We ran r²SCAN with spin-orbit coupling in second variation on FeIrGa (Pnma, no. 62) and found that its orbital magnetic moment of the most magnetic atom (r2SCAN) is 0.065 μ_B.